{"formula": "tetragonal LaLuSi", "sg": "I4/mmm", "xc": "r²SCAN+rVV10", "cell volume V (12 atoms) [Å³]": 322.0, "volume per atom [Å³]": 26.83}